Calculated properties

We ran r2SCAN+rVV10 on Y6RhBi2 (P-62m, no. 189) and found that its log-log slope of magnetic moment versus volume is 0.31 and its inverse volume compressibility is 64.8 GPa.

When SrMnTi(PO4)3 (Cc, no. 9) is calculated with r2SCAN+U, the log-log slope of magnetic moment versus volume is 0.09 and the inverse volume compressibility is 103 GPa.

We ran r2SCAN+rVV10 on Y6IrTe2 (P-62m, no. 189) and found that its log-log slope of magnetic moment versus volume is 2.00 and its inverse volume compressibility is 66.9 GPa.

When LaCo2 (R3m, no. 160) is calculated with r2SCAN meta-GGA, the log-log slope of magnetic moment versus volume is 2.04 and the inverse volume compressibility is 75.1 GPa.

We ran r2SCAN meta-GGA on Ti2Co3Ge2 (R3m, no. 160) and found that its log-log slope of magnetic moment versus volume is 2.41 and its inverse volume compressibility is 184 GPa.

When PrMn2Si2 (I4/mmm) is calculated with r2SCAN meta-GGA (remark: 4f moments left out), the log-log slope of magnetic moment versus volume is 0.76 and the inverse volume compressibility is 89.7 GPa.

When Ca2MnRh2 (Immm, no. 71) is calculated with r2SCAN meta-GGA, the log-log slope of magnetic moment versus volume is 0.28 and the inverse volume compressibility is 76.5 GPa.

When Ti3Rh2Pt (Cmmm, no. 65) is calculated with r2SCAN meta-GGA, the log-log slope of magnetic moment versus volume is 1.18 and the inverse volume compressibility is 205 GPa.

When Bi2MgRhO6 (P21/c, no. 14) is calculated with r2SCAN meta-GGA, the log-log slope of magnetic moment versus volume is 0.06 and the inverse volume compressibility is 107 GPa.

We ran r2SCAN meta-GGA on Ba2CaZn2 (P4/mbm, no. 127) and found that its log-log slope of magnetic moment versus volume is 2.47 and its inverse volume compressibility is 18.9 GPa.

When NiPt6Al2 (Fmmm, no. 69) is calculated with r2SCAN meta-GGA, the log-log slope of magnetic moment versus volume is 3.21 and the inverse volume compressibility is 232 GPa.